DFT results

HSE06 gives interstitial H in Li2Ti6O13 (C2/m) a transition level above valence band (+1/0) of 3.96 eV and a transition level below conduction band (+1/0) of 0.67 eV. PBEsol gives CuHg2GaS4 (I-4) an energy of formation of -0.41 eV per atom. HSE06 predicts that NiThI (C2/m) has a computed band gap of 0.00 eV. r2SCAN+rVV10 predicts that VSbSe (C2/m) has a computed band gap of 0.00 eV. r2SCAN+rVV10 and r2SCAN gives Ba2MgSnS5 (Cmc2_1) (remark: signs depend on the cell's orientation) a piezoelectric strain coefficient (d15) of -21.3 pC/N, a piezoelectric strain coefficient (d24) of 13.9 pC/N, a piezoelectric strain coefficient (d31) of -3.9 pC/N, a piezoelectric strain coefficient (d32) of 8.5 pC/N and a piezoelectric strain coefficient (d33) of -0.6 pC/N. r2SCAN+rVV10 gives NiPSe3 (R-3) an electron density of states mass of 3.2 m_e, an effective density of conduction states at 300 K of 1.4e+20 per cm³, a distance to the next conduction band of its spin of 0.06 eV, a hole mass of 2.2 m_e, a hole density of states mass of 4.5 m_e and an effective density of valence states at 300 K of 2.4e+20 per cm³. r2SCAN predicts that CaNi5 (Imma) has a reflectance (450 nm) of 54 %, a reflectance (550 nm) of 61 %, a reflectance (633 nm) of 63 % and a reflectance (650 nm) of 63 %. HSE06 gives KNi(N2HS2)(CN)2 (P21/c) a computed least direct gap of 2.46 eV and a computed band gap with spin-orbit coupling of 2.45 eV. r2SCAN gives MgCdScN (P2/c) (2 + 2 superlattice) a mean distance from Mg to its 3 nearest neighbours of 2.099 Å and a mean distance from Cd to its 3 nearest neighbours of 2.376 Å. HSE06 + spin-orbit coupling predicts that holes in scheelite-type BaWO4 (I4_1/a) has a Seebeck coefficient at 900 K (doping 1e+18 per cm³) of 864 μV/K, a Seebeck coefficient at 900 K (doping 1e+19 per cm³) of 666 μV/K, a Seebeck coefficient at 900 K (doping 1e+20 per cm³) of 468 μV/K and a Seebeck coefficient at 900 K (doping 1e+21 per cm³) of 270 μV/K. r2SCAN gives orthorhombic-I ZrO2 an electron Frohlich coupling of 2.87, an electron polaron binding of 250 meV, an electron polaron mass of 3.7 m_e, a hole Frohlich coupling of 3.72, a hole polaron binding of 328 meV and a hole polaron mass of 7.4 m_e. r2SCAN + spin-orbit coupling predicts that electrons in BaS3 (P21212) has a Seebeck coefficient at 300 K (doping 1e+18 per cm³) of -437 μV/K, a Seebeck coefficient at 300 K (doping 1e+19 per cm³) of -244 μV/K, a Seebeck coefficient at 300 K (doping 1e+20 per cm³) of -88 μV/K and a Seebeck coefficient at 300 K (doping 1e+21 per cm³) of -29 μV/K. vdW-DF-cx gives ScMn2Ga4 (I4/mmm) a net moment of 0.59 μB per atom. rVV10 gives CuCl3 (C2/m) a largest spin moment on one atom of 0.685 μB. r2SCAN gives CaPdZn11 (C2/m) a permittivity at 633 nm (ε1) of -16 and a permittivity at 633 nm (ε2) of 19. HSE06 + spin-orbit coupling gives electrons in Sr2PdTiO6 (I4/m) a Seebeck coefficient at 900 K (doping 1e+18 per cm³) of -702 μV/K, a Seebeck coefficient at 900 K (doping 1e+19 per cm³) of -504 μV/K, a Seebeck coefficient at 900 K (doping 1e+20 per cm³) of -308 μV/K and a Seebeck coefficient at 900 K (doping 1e+21 per cm³) of -126 μV/K. r2SCAN predicts that Ba2Cu4InGe3 (P-4m2) has a resistivity times mean free path along worst axis of 23.8 ×10⁻¹⁶ Ω m². r2SCAN predicts that a neutral nickel vacancy defect in TiNiSi-type MnNiGe (supercell size: 24 atoms) has a mean outward shift of the defect site's first shell of neighbours of -0.028 Å and a largest shift of a host atom of 0.143 Å. r2SCAN predicts that SrSnTeO6 (P312) has a lowest optical phonon at the zone centre (negative if imaginary) of 127.5 cm⁻¹, a mean lattice thermal conductivity at 300 K of 8.011 W/(m K), a lattice thermal conductivity across the c axis at 300 K of 9.920 W/(m K), a lattice thermal conductivity along the c axis at 300 K of 4.193 W/(m K) and a mean lattice thermal conductivity at 300 K with a single isotope of each element of 8.129 W/(m K). r2SCAN predicts that the (011) surface of CaLa3Au2 (Pmc21) (ending in Au over CaLa) has a work function of 2.92 eV. HSE06 predicts that the (0 0 1) surface plane of SbO(SO4) (P-1) (half a layer of Sb termination above O, from the bulk band edges) has a surface electron affinity of 4.31 eV. r2SCAN predicts that dicobalt silicide deposited on gallium arsenide (100) has an interface energy of 1.66 J/m². HSE06 predicts that an oxygen vacancy defect in Sr2SnO4 (Cmce) (Wyckoff site 8f, x = 0, y = 0.16, z = 0.05) (remark: further charges may be stable) has a transition level above valence band (+2/0) of 3.06 eV and a transition level below conduction band (+2/0) of 1.54 eV. r2SCAN gives Nb3Zn3C (Fd-3m) a unscreened plasma energy of free electrons of 1.72 eV, a lowest plasmon of 16.90 eV, a sunlight absorbed by an opaque piece of 45 %, a daylight through a 10 nm film of 22 % and a mean interband ε2 from 800 to 2500 nm of 42. r2SCAN gives Mn3Sn2 (Pnma) a shear modulus of 54 GPa and a Young's modulus of 129 GPa. r2SCAN+rVV10, from the optical spectrum predicts that Ti5C4N (R-3m) has a plasma energy of the free electrons of 4.24 eV. r2SCAN+U gives SrNpZrO6 (P-31c) a field gradient Vzz (Sr) of -0.21 ×10²¹ V/m², a field gradient's asymmetry (Sr) of 0.00, a quadrupole coupling size (Sr) of 1.56 MHz, a highest NQR line (Sr) of 0.259 MHz, a field gradient Vzz (Zr) of 6.12 ×10²¹ V/m² and a field gradient's asymmetry (Zr) of 0.00. r2SCAN+U predicts that Cd2PtPuO6 (C2/m) has an energy of formation of -1.70 eV per atom. r2SCAN predicts that YMn4P2 (P4_2/mnm) has a states at the Fermi level of 0.63 per eV per atom. TM gives NbNi (Pmma) (+2.4% uniaxial strain along [001]) a density of states within about 0.2 eV of the Fermi level of 1.064 states/eV per atom and a mean Fermi velocity of 2.975 10⁵ m/s. r2SCAN+rVV10 gives YNiSb(110)/tetragonal zirconia(100) a work of separation of 1.46 J/m², a shortest distance across of 1.94 Å and an interface dipole of 0.74 eV. r2SCAN with HSE06 band edges gives the hydrogen interstitial in Li8N2Se (I4_1md) (growth conditions giving the lowest defect formation energy) a formation energy with Fermi level at valence band top (charge +1) of -1.25 eV and a formation energy with Fermi level at valence band top (charge -1) of 3.46 eV.